{"compound": "YScAu4", "space_group": "P4/mmm", "method": "r2SCAN meta-GGA", "mean Bader charge (Y) [e]": 1.79, "mean Bader charge (Sc) [e]": 1.71, "mean Bader charge (Au) [e]": -0.88}
{"compound": "NaVOF4·H2O", "space_group": "Pna21", "method": "r2SCAN meta-GGA", "distance to the next valence band [eV]": 0.00}
{"compound": "RbTaSICl3", "space_group": "P1", "method": "DFT (PBEsol)", "elastic Debye temperature [K]": 116.2}
{"compound": "CaMg15In4", "space_group": "P4/mmm", "method": "r2SCAN meta-GGA", "electrons per atom (filled shells, In 5s)": 1.7, "band centre from the Fermi level (filled shells, In 5s) [eV]": -5.59, "electrons per atom (filled shells, In 5p)": 3.6, "band centre from the Fermi level (filled shells, In 5p) [eV]": -2.46}
{"compound": "Y3MgRu2", "space_group": "P4/mmm", "method": "r2SCAN meta-GGA", "mean interband ε2 from 800 to 2500 nm": 28}
{"compound": "Tl6Si2O7", "space_group": "P-3", "method": "r2SCAN meta-GGA", "elastic constant (C15) [GPa]": -0.6}
{"compound": "V4Ru3Pt2", "space_group": "C2/m", "method": "r2SCAN meta-GGA", "plasma frequency [eV]": 3.91, "rms Fermi velocity [×10⁵ m/s]": 3.36, "resistivity times mean free path [×10⁻¹⁶ Ω m²]": 11.8, "lowest plasma frequency [eV]": 3.56, "highest plasma frequency [eV]": 4.36, "resistivity times mean free path along best axis [×10⁻¹⁶ Ω m²]": 9.53}
{"compound": "ZnCoMnF6", "space_group": "P-31c", "method": "r2SCAN+U", "elastic constant (C11) [GPa]": 156, "elastic constant (C12) [GPa]": 88.1, "elastic constant (C13) [GPa]": 79.5, "elastic constant (C33) [GPa]": 102, "elastic constant (C44) [GPa]": 47.0, "elastic constant (C15) [GPa]": 3.6}